According to r²SCAN, BaRhSi3 (I4mm) has an optical absorption per unit volume of a small spherical particle in water between 400 and 700 nm of 19 μm²/μm³ and an optical absorption per unit volume of a small spherical particle in water between 700 and 1350 nm of 5.1 μm²/μm³.

At the r²SCAN level, TaNb6Mo2 (C2/m) shows an optical absorption per unit volume of a small spherical particle in water between 400 and 700 nm of 12 μm²/μm³ and an optical absorption per unit volume of a small spherical particle in water between 700 and 1350 nm of 4.1 μm²/μm³.

At the r²SCAN level, La5Au4In (P4/mmm) shows an optical absorption per unit volume of a small spherical particle in water between 400 and 700 nm of 28 μm²/μm³ and an optical absorption per unit volume of a small spherical particle in water between 700 and 1350 nm of 6.2 μm²/μm³.

At the r2SCAN+rVV10 level, Y2AlTe (Cmcm) shows an optical absorption per unit volume of a small spherical particle in water between 400 and 700 nm of 21 μm²/μm³ and an optical absorption per unit volume of a small spherical particle in water between 700 and 1350 nm of 8.1 μm²/μm³.

According to r²SCAN, Fe5RhIr2 (I4/mmm) has an optical absorption per unit volume of a small spherical particle in water between 400 and 700 nm of 11 μm²/μm³ and an optical absorption per unit volume of a small spherical particle in water between 700 and 1350 nm of 5.5 μm²/μm³.

According to r²SCAN, SrRh2P2 (I4/mmm) has an optical absorption per unit volume of a small spherical particle in water between 400 and 700 nm of 20 μm²/μm³ and an optical absorption per unit volume of a small spherical particle in water between 700 and 1350 nm of 10 μm²/μm³.

According to r²SCAN, BiNbNiSe3 (P21/m) has an optical absorption per unit volume of a small spherical particle in water between 400 and 700 nm of 16 μm²/μm³ and an optical absorption per unit volume of a small spherical particle in water between 700 and 1350 nm of 6.9 μm²/μm³.

At the r²SCAN level, Au4Sn (C2/m) shows an optical absorption per unit volume of a small spherical particle in water between 400 and 700 nm of 17 μm²/μm³ and an optical absorption per unit volume of a small spherical particle in water between 700 and 1350 nm of 2.5 μm²/μm³.

According to r²SCAN, La3RhC4 (C2/m) has an optical absorption per unit volume of a small spherical particle in water between 400 and 700 nm of 22 μm²/μm³ and an optical absorption per unit volume of a small spherical particle in water between 700 and 1350 nm of 6.6 μm²/μm³.

At the r²SCAN level, CaPt2Zn2 (I4/mmm) shows an optical absorption per unit volume of a small spherical particle in water between 400 and 700 nm of 23 μm²/μm³ and an optical absorption per unit volume of a small spherical particle in water between 700 and 1350 nm of 5.0 μm²/μm³.

According to r²SCAN, BaAu4Ga (C2/m) has an optical absorption per unit volume of a small spherical particle in water between 400 and 700 nm of 28 μm²/μm³ and an optical absorption per unit volume of a small spherical particle in water between 700 and 1350 nm of 4.4 μm²/μm³.

At the r²SCAN level, CaFe3Ge2 (P63/mmc) shows an optical absorption per unit volume of a small spherical particle in water between 400 and 700 nm of 21 μm²/μm³ and an optical absorption per unit volume of a small spherical particle in water between 700 and 1350 nm of 6.8 μm²/μm³.